{"compound": "ScTaFeCo", "space_group": "F-43m", "method": "r2SCAN", "Fermi-level density of states g(EF) in the presence of SOC [per eV per atom]": 0.43, "cohesive energy Ec including the spin-orbit interaction [eV atom⁻¹]": 5.31}
{"compound": "Re₈OsSiAs₂₀", "space_group": "C2/m, no. 12", "method": "r2SCAN+rVV10", "E_f [eV atom⁻¹]": -0.12}
{"compound": "GdAu₂Si₂", "space_group": "I4/mmm, no. 139", "method": "r2SCAN", "DOS at EF [per eV per atom]": 0.23}
{"compound": "InAl₄Sb₄As", "space_group": "R3m, no. 160", "method": "PBEsol", "lowest zone-center optical phonon frequency (negative if imaginary) [cm^-1]": 29.64}
{"compound": "Sr₃SeS₂", "space_group": "P-3m1, no. 164", "system": "300 K", "method": "r2SCAN+rVV10", "lattice thermal conductivity κL in the a direction [W/m·K]": 7.9, "lattice thermal conductivity along the b axis [W/m·K]": 7.9, "lattice thermal conductivity κl in the c direction [W/m·K]": 7.8}
{"compound": "Hf₄C₃P", "space_group": "R-3m, no. 166", "method": "r2SCAN", "DOS at EF [per eV per atom]": 0.13}
{"compound": "C₁₀H₁₀BrF₆N₂P", "space_group": "P2₁/c, no. 14", "method": "r2SCAN+rVV10", "2p orbital population per C atom (occupied states)": 2.9, "occupied C 2p band center relative to the valence band maximum [eV]": -4.31, "1s orbital population per H atom (occupied states)": 0.7, "occupied H 1s band center relative to the valence band maximum [eV]": -5.31, "3p orbital population per P atom (occupied states)": 0.8, "occupied P 3p band center relative to the valence band maximum [eV]": -7.12}
{"compound": "Pb₂CrO₄(TeO₃)", "space_group": "P2₁/c, no. 14", "method": "r2SCAN shifted to the HSE06 gap", "refractive index at 589 nm nearly normal to the bc plane": 2.28, "index of refraction along b at a wavelength of 589 nm": 2.31, "refractive index n for 589 nm light polarised at 9° to the c axis": 2.33}
{"compound": "MgPtAsO₆", "space_group": "P-31c, no. 163", "method": "r2SCAN", "calculated band gap [eV]": 0.00}
{"compound": "TaWRu₄Pt₂", "space_group": "I4/mmm, no. 139", "method": "PBEsol", "B0 [GPa]": 326}
{"compound": "ScSnO₂F", "space_group": "P4mm, no. 99", "method": "r2SCAN", "high-frequency relative permittivity": 4.44, "ionic permittivity": 22.6, "optical refractive index": 2.11, "birefringence magnitude": 0.150, "normal-incidence reflectivity from ε∞": 0.127, "electronic polarizability αe [Å³ per formula unit]": 9.37}
{"compound": "EuGd₃S₄", "space_group": "Pmmm, no. 47", "method": "r2SCAN", "calculated density [g/cm^3]": 6.95, "energy relative to competing phases [meV/atom]": 8, "atomisation energy per atom [eV atom⁻¹]": 5.57, "D(EF) [per eV per atom]": 0.45}
{"compound": "Ru₀.₅Cr₀.₅Si", "space_group": "P2₁3, no. 198", "system": "random solid solution", "method": "r2SCAN", "average volume per atom [Å³ per atom]": 12.7}
{"compound": "LaVF5", "space_group": "C2/c", "method": "HSE06", "high-frequency relative permittivity": 2.20, "optical refractive index": 1.48, "birefringence magnitude": 0.038, "normal-incidence reflectivity from ε∞": 0.038, "electronic polarizability αe [Å³ per formula unit]": 8.06}
{"compound": "C₅H₅ClIAs", "space_group": "P2₁/m, no. 11", "system": "under an applied pressure of 1 GPa", "method": "rVV10", "remark": "without LO-TO splitting", "ω_max(Γ) [cm^-1]": 3110}
{"compound": "rhombohedral CuFeO₂", "method": "PBEsol+U, on the structure from r2SCAN+U, of the electrons alone, at long wavelengths", "birefringence magnitude": 0.133, "optical refractive index": 3.163}